When Rh$_3$Cs$_2$S$_4$ in Fmmm, orthorhombic is calculated with r2SCAN+rVV10, the average electron effective mass is 4.00 m_0.
We ran r2SCAN+U on UPu4O10 in I4/m and found that its magnetisation μ$_{0M}$ is 1.05 T.
When AlCdSbS in Pca2$_1$, orthorhombic is calculated with r2SCAN+rVV10, the incompressibility is 56 GPa.
We ran Boltzmann equation in r2SCAN on wolframite-type TaInO$_4$ and found that its ratio of coherence conductivity κ$_c$ to total lattice thermal conductivity κ$_L$ at room temperature (BTE with the r2SCAN functional) is 2.60 %, its lattice thermal conductivity anisotropy ratio κ$_{max}$/κ$_{min}$ at room temperature (BTE, r2SCAN) is 1.68, its smallest eigenvalue of the κ$_L$ tensor at room temperature (r2SCAN-BTE) is 9.54 W/mK, its mean relative phonon linewidth at room temperature (BTE, r2SCAN) is 1.42 % and its lattice thermal conductivity (κ$_{xx}$ + κ$_{yy}$ + κ$_{zz}$)/3 at room temperature (r2SCAN, BTE) is 12.76 W/mK.
When hole transport in WCa$_2$O$_5$ in C2, monoclinic is calculated with r2SCAN+SOC, the Seebeck coefficient α for a doping density of 1e+18/cm³ at 900 K is 819 uV/K, the Seebeck coefficient α for a doping density of 1e+19/cm³ at 900 K is 621 uV/K, the Seebeck coefficient α for a doping density of 1e+20/cm³ at 900 K is 423 uV/K and the Seebeck coefficient α for a doping density of 1e+21/cm³ at 900 K is 227 uV/K.
When a (010)-oriented Ca$_6$O$_5$F surface in C2/m, monoclinic (15.2 Å thick) is calculated with r²SCAN, the surface energy γ is 1.17 J m⁻².
We ran r2SCAN+rVV10 on K2U2ZrS6 in C2/m and found that its DOS at E$_F$ is 0.13 per eV per atom.
We ran r²SCAN on Co2Pd9Pt in P4/mmm and found that its EFG tensor eigenvalue V$_{zz}$ for Co is -1.56 ×10²¹ V/m², its η$_Q$(Co) is 0.00, its Co quadrupolar coupling constant C$_Q$ (absolute value) is 15.8 MHz and its highest Co NQR frequency is 3.40 MHz.
When C18H18N4O6 in P1 is calculated with r2SCAN+rVV10, the theoretical E$_g$^dir is 1.74 eV.
We ran r2SCAN with HSE06's shift on amorphous As16Se48S26Te10 (remark: a learned potential made the glass) and found that its n (λ = 1550 nm) is 2.771.
We ran r²SCAN on Al$_8$Cr$_4$La in I4/mmm, tetragonal and found that its shortest Cr–Cr distance is 2.62 Å, its distance between the nearest chromium and aluminum atoms is 2.64 Å, its shortest Al–Al distance is 2.71 Å and its distance between the nearest lanthanum and aluminum atoms is 3.22 Å.
We ran r2SCAN+rVV10 on C$_8$H$_{16}$I$_4$O$_4$U in P2$_1$/c, monoclinic and found that its energy above hull (E$_{hull}$) is 189 meV/atom, its cohesive energy per atom is 4.17 eV atom⁻¹, its crystallographic density D$_x$ is 3.28 g cm⁻³ and its E$_{form}$ (SOC) is -0.466 eV atom⁻¹.